{"formula": "LaYO₂F₂", "sg": "#160", "xc": "an estimate of Ce³⁺'s light (r2SCAN+U ΔSCF and a learned potential's force constants, scaled to measurement)", "est. Ce(III) 5d-to-4f transition energy in emission [eV]": 3.18}